formula, space group, theory, volume [Å³/atom]
TiHfC2, I41/amd, PET-OMAD-S (machine-learned potential), 11
Zr₂AlN MAX phase, -, r²SCAN, 16